Calculated properties

stannite Cu₂ZnSiTe₄ | r2SCAN meta-GGA | conventional cell volume 425.3 Å³ | number of atoms in the cell 16
trigonal InGa₃P₃Sb in P3m1 | DFT-LDA | conventional cell volume 184.0 Å³ | number of atoms in the cell 8
GeSb2S2Te2 in I-4m2 | PET-OMat-S (machine-learned potential) | conventional cell volume (Z = 2) 378.8 Å³ | volume per atom 27.06 Å³
CsGaO2 in Cmce | r2SCAN meta-GGA | conventional cell volume (32 atoms) 616.6 Å³ | volume per atom 19.27 Å³
rhombohedral GdInN₂ in R3̄m | DFT (PBE) | conventional cell volume (hexagonal axes, 12 atoms) 170.8 Å³
monoclinic In₃GaTeS₃ in Pm | r2SCAN+D3(BJ) | conventional cell volume 199.7 Å³ | number of formula units Z 1
rhombohedral NaLiPbSnBi₆ in R3m | r2SCAN+rVV10 | conventional cell volume (hexagonal axes) 944.1 Å³ | number of formula units Z 3
tetragonal CsNa₂PO₄ in I4̄2m | HSE06 hybrid DFT | conventional cell volume 252.7 Å³ | number of formula units Z 2
monoclinic SiGeO₄ in Cc | DFT-LDA | conventional cell volume 340.4 Å³ | number of formula units Z 4
rhombohedral Sc₄Ag₂LiAl in R3̄m | DFT (PBEsol) | conventional cell volume (hexagonal axes) 467.4 Å³ | number of atoms in the cell 24
tetragonal Sr₂Cu₂CoO₂Se₂ in I4/mmm | r2SCAN meta-GGA | conventional cell volume 301.7 Å³ | number of formula units Z 2 | volume per atom 16.76 Å³
monoclinic Ca₂TiPtO₆ in C2/m | PET-OMat-S (machine-learned potential) | conventional cell volume (Z = 2) 231.1 Å³ | volume per atom 11.55 Å³
HfTi2VO8 in Pm | DFT (PBEsol) | conventional cell volume (Z = 1) 205.5 Å³
orthorhombic UAu₂ in Cmmm | HSE06 hybrid DFT | conventional cell volume 125.7 Å³ | number of formula units Z 2
tetragonal Cs₂TaBr₅Cl in I4mm | r2SCAN+rVV10 | conventional cell volume 602.6 Å³ | number of formula units Z 2 | volume per atom 33.48 Å³
tetragonal Ba₂Pd in I4/mmm | r2SCAN meta-GGA | conventional cell volume (Z = 2) 242.2 Å³
PbZnS2 in R-3m | PET-OMAD-S (machine-learned potential) | conventional cell volume (hexagonal axes, Z = 3) 243.4 Å³
tetragonal Cd₃Sb₂ in P4₂/nmc | r2SCAN+rVV10 | conventional cell volume 1214 Å³ | number of atoms in the cell 40 | volume per atom 30.34 Å³
tetragonal Cs₂AgBiI₆ in P4/mmm | r2SCAN meta-GGA | conventional cell volume 457.8 Å³ | number of formula units Z 1 | volume per atom 45.78 Å³
hexagonal SmMgTl in P6̄2m | r2SCAN meta-GGA | conventional cell volume (9 atoms) 236.8 Å³
monoclinic Hf₂GeSi₃N₈ in Pm | DFT (PBE) | conventional cell volume 179.2 Å³ | number of formula units Z 1 | volume per atom 12.80 Å³
orthorhombic Ta₃Co₅ in Cmmm | EAM (force field) (remark: doubtful: it relaxed to a cell whose proportions differ from the given one's by over 8%) | conventional cell volume 208.8 Å³ | number of atoms in the cell 16
orthorhombic Ir₂SnSb₄Te in Pnnm | r2SCAN meta-GGA | conventional cell volume 817.6 Å³ | number of atoms in the cell 32
orthorhombic Cu₅AuSn₂ in Amm2 | SevenNet-l3i5 (machine-learned potential) | conventional cell volume (Z = 2) 248.6 Å³ | volume per atom 15.54 Å³
tetragonal TaRhNiCu in I4̄m2 | HSE12s | conventional cell volume 105.4 Å³ | number of atoms in the cell 8
orthorhombic LaY₂In₂ in Cmcm | r2SCAN meta-GGA | conventional cell volume (Z = 4) 594.2 Å³
hexagonal Rb₃Sb in P6₃/mmc | DFT-LDA | conventional cell volume (Z = 2) 354.4 Å³ | volume per atom 44.29 Å³
monoclinic CaAg₈Zn₂ in C2/m | r2SCAN meta-GGA | conventional cell volume 389.0 Å³ | number of formula units Z 2
orthorhombic Ta₂NiS₅ in Cmcm | BEEF-vdW | conventional cell volume 682.9 Å³ | number of atoms in the cell 32
orthorhombic Sr₂CeO₄ in Pbam | r2SCAN meta-GGA | conventional cell volume (14 atoms) 228.8 Å³ | volume per atom 16.34 Å³
tetragonal HfTa₃V₄ in P4/mmm | DFT (PBEsol) | conventional cell volume 126.0 Å³ | number of formula units Z 1 | volume per atom 15.75 Å³
Y4Ir2AgAuC2 in I4/mmm | vdW-DF2 | conventional cell volume 414.9 Å³ | number of formula units Z 2 | volume per atom 20.74 Å³